Compound; Symmetry; Method; Result
Ga3O3(PO4); R3m; DFT-r2SCAN; "Fröhlich polaron constant α of conduction electrons 1.70; electron polaron binding energy 124 meV; electron effective mass including polaronic renormalisation 0.49 mₑ; mean longitudinal optical phonon energy 71 meV"
NdPmO2Se; P3m1; DFT-r2SCAN; "m_e* (∥ ab) 0.56 mₑ; electron effective mass along the c axis 0.81 mₑ"